DFT results

r2SCAN+U, at the ground state's structure gives Y2BeAl2O7 in P-421m, tetragonal an estimated energy of the trivalent cerium 5d state below the bottom of the conduction band of 0.83 eV.